Ta2O5 (Cmmm) by PET-MAD-S 1.6 (machine-learned potential) => volume of the unit cell 193.0 Å³, number of formula units Z 2
ordered CdS0.75Se0.25 (#7) by Stillinger-Weber (force field) => volume of the unit cell (16 atoms) 408.3 Å³, volume per atom 25.52 Å³
BeCuAgSnTe4 (#82) by MS1 => volume of the unit cell 450.7 Å³, number of atoms in the cell 16, volume per atom 28.17 Å³
NbVS3 (#147) by r²SCAN+rVV10 => volume of the unit cell 519.6 Å³, number of formula units Z 6
C40 WSi2 by GGA-PBEsol => volume of the unit cell (Z = 3) 119.9 Å³, volume per atom 13.32 Å³
Zn2Ni12CuAg (#65) by PET-OMat-S (machine-learned potential) => volume of the unit cell (32 atoms) 369.4 Å³
Zr3GeN (#63) by r²SCAN => volume of the unit cell (20 atoms) 337.8 Å³
LiO (P42/mnm) by MACE-MPA-0 (machine-learned potential) => volume of the unit cell (8 atoms) 81.25 Å³
PdGe (Cmcm) by r²SCAN => volume of the unit cell 128.9 Å³, number of atoms in the cell 8, volume per atom 16.11 Å³
Zn3SeTe2 (#156) by PET-OMAD-S (machine-learned potential) => volume of the unit cell (Z = 1) 156.6 Å³, volume per atom 26.11 Å³
Nb2AlC (#160) by PET-OMat-S (machine-learned potential) => volume of the unit cell (hexagonal axes) 177.3 Å³, number of atoms in the cell 12, volume per atom 14.78 Å³
Pb6C5Ge (#156) by SevenNet-0 (machine-learned potential) => volume of the unit cell 252.2 Å³, number of atoms in the cell 12
Sr3Zn6Al3SiGe2 (C2) by SevenNet-l3i5 (machine-learned potential) => volume of the unit cell (30 atoms) 613.7 Å³
NaAlSi (P4/nmm) by SevenNet-0 (machine-learned potential) => volume of the unit cell 127.5 Å³, number of formula units Z 2, volume per atom 21.25 Å³
Ti2NbVSi8 (#21) by GGA-PBE => volume of the unit cell 336.0 Å³, number of atoms in the cell 24
CaMn2O4 (Pbcm) by PBE0 => volume of the unit cell 306.0 Å³, number of formula units Z 4, volume per atom 10.93 Å³
ordered HfS1.5Se0.5 (#8) by PBE+D3(BJ) => volume of the unit cell (12 atoms) 265.5 Å³
InGa5P3Sb3 (P3m1) by PET-MAD-S 1.6 (machine-learned potential) => volume of the unit cell (Z = 1) 303.9 Å³, volume per atom 25.33 Å³
LaGeNO2 (Imma) by MACE-MPA-0 (machine-learned potential) => volume of the unit cell (20 atoms) 241.5 Å³
PdAuAgIn (#119) by r²SCAN => volume of the unit cell (Z = 2) 139.1 Å³, volume per atom 17.39 Å³
Ca2CuCoN2 (#47) by r²SCAN => volume of the unit cell (Z = 1) 90.18 Å³
Fe3GaN (#166) by r²SCAN => volume of the unit cell (hexagonal axes) 167.1 Å³, number of atoms in the cell 15
Hg3SSeTe (#156) by r²SCAN => volume of the unit cell 362.7 Å³, number of formula units Z 2
Ti3VAl2N2 (#156) by GGA-PBEsol => volume of the unit cell 99.84 Å³, number of atoms in the cell 8
LaAuS2 (Pnnm) by PET-OMat-S (machine-learned potential) => volume of the unit cell (8 atoms) 208.0 Å³
BiReO4 (#63) by r²SCAN => volume of the unit cell (Z = 4) 318.7 Å³
AlBN2 (#8) by PET-OMat-S (machine-learned potential) => volume of the unit cell 73.14 Å³, number of atoms in the cell 8
HgCd2Te3 (#119) by r²SCAN+rVV10 => volume of the unit cell 415.7 Å³, number of atoms in the cell 12, volume per atom 34.64 Å³
Cu8Se (#139) by r²SCAN => volume of the unit cell (18 atoms) 221.3 Å³
K2PdS2 (Cmc21) by SevenNet-l3i5 (machine-learned potential) => volume of the unit cell (20 atoms) 512.9 Å³
NiAuIn2 (#164) by r²SCAN => volume of the unit cell (Z = 1) 78.68 Å³
Li2HfTeO6 (R-3) by r²SCAN => volume of the unit cell (hexagonal axes) 321.0 Å³, number of formula units Z 3